Computed values

DFT (PBEsol) run on HfZrTi2Ge2Si6 (C2) finished: cell volume V = 368.0 Å³, number of formula units Z = 2, volume per atom = 15.33 Å³
hybrid DFT (HSE06) run on tetragonal SnAl4SiTe2 (I-4, No. 82) finished: cell volume V = 451.5 Å³, number of formula units Z = 2, volume per atom = 28.22 Å³
DFT (r2SCAN) run on Ga4O3 (P21/c) finished: cell volume V (56 atoms) = 862.4 Å³
DFT (PBEsol) run on tetragonal ordered Zr0.5Hf0.5O2 (I4_1/a, No. 88) finished: cell volume V = 262.7 Å³, number of atoms in the cell = 24
r2SCAN+rVV10 run on triclinic Hg3Cs2Ge2S8 (P-1, No. 2) finished: cell volume V = 416.4 Å³, number of atoms in the cell = 15
Stillinger-Weber (force field) run on monoclinic ZnCd5S3Te3 (Cm, No. 8) finished: cell volume V (24 atoms) = 676.4 Å³
DFT (r2SCAN) run on La2RhO2 (I4/mmm) finished: cell volume V (Z = 2) = 203.2 Å³
DFT (r2SCAN) run on orthorhombic Al7NiNb2Ti2 (Imm2, No. 44) finished: cell volume V (Z = 2) = 368.2 Å³
MACE-MPA-0 (machine-learned potential) run on rhombohedral Pt3PdNb6Ta6 (R3, No. 146) finished: cell volume V (hexagonal axes, 48 atoms) = 830.6 Å³
r2SCAN+rVV10 run on monoclinic Ag2AsS2 (C2/m, No. 12) finished: cell volume V (Z = 4) = 465.2 Å³, volume per atom = 23.26 Å³
r2SCAN+rVV10 run on BeAlAsTe (R3m) finished: cell volume V (hexagonal axes, Z = 3) = 271.8 Å³
DFT (r2SCAN) run on tetragonal Cu2CaGe2 (I4/mmm, No. 139) finished: cell volume V (Z = 2) = 172.4 Å³
DFT (PBE) run on orthorhombic TaScGe4 (F222, No. 22) finished: cell volume V = 413.6 Å³, number of formula units Z = 4, volume per atom = 17.23 Å³
MACE-MPA-0 (machine-learned potential) run on orthorhombic Au2Pd2PtNi3 (Fmm2, No. 42) finished: cell volume V (Z = 4) = 468.7 Å³
DFT (r2SCAN) run on orthorhombic ordered GeZr0.5Hf0.5O3 (Amm2, No. 38) finished: cell volume V = 279.1 Å³, number of atoms in the cell = 20
DFT (r2SCAN) run on rhombohedral InZnCuBa (R3m, No. 160) finished: cell volume V (hexagonal axes) = 314.2 Å³, number of atoms in the cell = 12, volume per atom = 26.18 Å³
PET-MAD-S 1.6 (machine-learned potential) run on IrPtCu6 (P4/mmm) finished: cell volume V (Z = 1) = 99.01 Å³, volume per atom = 12.38 Å³
r2SCAN+U run on tetragonal FeCuYSrO5 (P4/nmm, No. 129) finished: cell volume V = 221.0 Å³, number of atoms in the cell = 18
r2SCAN+rVV10 run on LiZn2InTe4 (I-42m) finished: cell volume V = 481.9 Å³, number of formula units Z = 2, volume per atom = 30.12 Å³
DFT (PBE) run on tetragonal HfTaN (P4/nmm, No. 129) finished: cell volume V = 87.76 Å³, number of formula units Z = 2
PET-OMAD-S (machine-learned potential) run on MgY4Zn2Al (R-3m) finished: cell volume V (hexagonal axes, 24 atoms) = 557.1 Å³
HSEsol run on tetragonal ordered TaVGe0.5Si0.5 (P4mm, No. 99) finished: cell volume V = 86.62 Å³, number of atoms in the cell = 6
PET-MAD-S 1.6+D3(BJ) (machine-learned potential) run on trigonal ordered In0.25Ga0.75S (P3m1, No. 156) finished: cell volume V (8 atoms) = 179.9 Å³
PET-OMAD-S (machine-learned potential) run on tetragonal AlCu2Ti (P4mm, No. 99) finished: cell volume V = 53.65 Å³, number of atoms in the cell = 4
hybrid DFT (HSE06) run on MgCuSTe (P4/mmm) finished: cell volume V (Z = 1) = 79.78 Å³
DFT (PBE) run on wurtzite CuCl (P63mc) finished: cell volume V (Z = 2) = 80.55 Å³
r2SCAN+U run on tetragonal Sc2MgO4 (P4_122, No. 91) finished: cell volume V (Z = 4) = 332.9 Å³
DFT (r2SCAN) run on cubic InAg2Mg (Fm-3m, No. 225) finished: cell volume V = 300.1 Å³, number of formula units Z = 4
DFT (r2SCAN) run on rhombohedral V7Ga4O16 (R-3m, No. 166) finished: cell volume V (hexagonal axes, Z = 3) = 975.2 Å³, volume per atom = 12.04 Å³
GFN1-xTB (tight binding) run on trigonal ordered Ge0.875Si0.125C (P3m1, No. 156) finished: cell volume V (16 atoms) = 211.1 Å³
DFT (r2SCAN) run on SnGe2Si3N8 (C2) finished: cell volume V = 307.6 Å³, number of formula units Z = 2
CHGNet 0.3.0 (machine-learned potential) run on tetragonal Au (I4/mmm, No. 139) finished: cell volume V = 36.38 Å³, number of atoms in the cell = 2, volume per atom = 18.19 Å³